{"compound": "monoclinic CoAgTe4", "space_group": "No. 10", "method": "LDA", "remark": "without LO-TO splitting", "top zone-centre optical mode [cm-1]": 244}
{"compound": "cubic MgZrPdGa", "space_group": "No. 216", "method": "PET-OMat-S (machine-learned potential)", "remark": "without LO-TO splitting", "top zone-centre optical mode [cm-1]": 247}